DFT results

We ran PBEsol on NbRe3 (P2/m) and found that its mean distance from the Re site to its 8 nearest neighbours is 2.708 Å.